MgPd3B in Cm | r²SCAN | bandwidth of hyperbolic dispersion 0.00 eV | mean imaginary dielectric constant ε₂ due to interband transitions at wavelengths of 800 to 2500 nm 38
rhombohedral Sn2Au4MgBa in R-3m | r²SCAN | bandwidth of hyperbolic dispersion 0.00 eV | mean imaginary dielectric constant ε₂ due to interband transitions at wavelengths of 800 to 2500 nm 53
tetragonal Zn7PtCa2 in P-4m2 | r²SCAN | bandwidth of hyperbolic dispersion 0.00 eV | mean imaginary dielectric constant ε₂ due to interband transitions at wavelengths of 800 to 2500 nm 56
tetragonal AgFeCa2N in P4/mmm | r²SCAN | bandwidth of hyperbolic dispersion 0.00 eV | mean imaginary dielectric constant ε₂ due to interband transitions at wavelengths of 800 to 2500 nm 10
tetragonal Ga4ZnNi3La2 in P-4m2 | r²SCAN | bandwidth of hyperbolic dispersion 0.00 eV | mean imaginary dielectric constant ε₂ due to interband transitions at wavelengths of 800 to 2500 nm 35
tetragonal ZnNi2Nb in P4/mmm | r²SCAN | bandwidth of hyperbolic dispersion 0.00 eV | mean imaginary dielectric constant ε₂ due to interband transitions at wavelengths of 800 to 2500 nm 43
orthorhombic Pd4LaGe in Cmmm | r²SCAN | bandwidth of hyperbolic dispersion 0.00 eV | mean imaginary dielectric constant ε₂ due to interband transitions at wavelengths of 800 to 2500 nm 46
tetragonal SnCuBaP in P4/nmm | r2SCAN+rVV10 | bandwidth of hyperbolic dispersion 0.76 eV | mean imaginary dielectric constant ε₂ due to interband transitions at wavelengths of 800 to 2500 nm 8.0
orthorhombic MoW2V3 in Cmmm | r²SCAN | bandwidth of hyperbolic dispersion 0.00 eV | mean imaginary dielectric constant ε₂ due to interband transitions at wavelengths of 800 to 2500 nm 33
tetragonal In2AgPt9 in P4/mmm | r²SCAN | bandwidth of hyperbolic dispersion 0.00 eV | mean imaginary dielectric constant ε₂ due to interband transitions at wavelengths of 800 to 2500 nm 47
YNiPt in Imma | r²SCAN | bandwidth of hyperbolic dispersion 0.00 eV | mean imaginary dielectric constant ε₂ due to interband transitions at wavelengths of 800 to 2500 nm 47
trigonal GaZnAg2Mg in P3m1 | r²SCAN | bandwidth of hyperbolic dispersion 0.00 eV | mean imaginary dielectric constant ε₂ due to interband transitions at wavelengths of 800 to 2500 nm 13
orthorhombic AgCu2Sr2 in Immm | r²SCAN | bandwidth of hyperbolic dispersion 0.00 eV | mean imaginary dielectric constant ε₂ due to interband transitions at wavelengths of 800 to 2500 nm 39
orthorhombic Nb2HfC3 in Immm | r²SCAN | bandwidth of hyperbolic dispersion 0.00 eV | mean imaginary dielectric constant ε₂ due to interband transitions at wavelengths of 800 to 2500 nm 20
CaAu2In3 in Pmc21 | r²SCAN | bandwidth of hyperbolic dispersion 0.00 eV | mean imaginary dielectric constant ε₂ due to interband transitions at wavelengths of 800 to 2500 nm 67
tetragonal MnZn2CuS4 in I-42m | r²SCAN | bandwidth of hyperbolic dispersion 0.00 eV | mean imaginary dielectric constant ε₂ due to interband transitions at wavelengths of 800 to 2500 nm 4.6
monoclinic Ga3Ag3La in P21/m | r²SCAN | bandwidth of hyperbolic dispersion 0.00 eV | mean imaginary dielectric constant ε₂ due to interband transitions at wavelengths of 800 to 2500 nm 43
monoclinic PdNi2Ge2 in Pm | r²SCAN | bandwidth of hyperbolic dispersion 0.00 eV | mean imaginary dielectric constant ε₂ due to interband transitions at wavelengths of 800 to 2500 nm 37
hexagonal Sn2Pd4YLa in P-6m2 | r²SCAN | bandwidth of hyperbolic dispersion 0.00 eV | mean imaginary dielectric constant ε₂ due to interband transitions at wavelengths of 800 to 2500 nm 23
orthorhombic GaAg3Ba4 in Pmm2 | r²SCAN | bandwidth of hyperbolic dispersion 0.00 eV | mean imaginary dielectric constant ε₂ due to interband transitions at wavelengths of 800 to 2500 nm 29
ZnNiTe in R3m | r2SCAN+rVV10 | bandwidth of hyperbolic dispersion 0.27 eV | mean imaginary dielectric constant ε₂ due to interband transitions at wavelengths of 800 to 2500 nm 12
ScMg2Rh4In in P4/mmm | r²SCAN | bandwidth of hyperbolic dispersion 0.00 eV | mean imaginary dielectric constant ε₂ due to interband transitions at wavelengths of 800 to 2500 nm 26
Sr2Mg2Cu in C2/c | r²SCAN | bandwidth of hyperbolic dispersion 0.00 eV | mean imaginary dielectric constant ε₂ due to interband transitions at wavelengths of 800 to 2500 nm 37
orthorhombic AgCa in Pnma | r²SCAN | bandwidth of hyperbolic dispersion 0.00 eV | mean imaginary dielectric constant ε₂ due to interband transitions at wavelengths of 800 to 2500 nm 33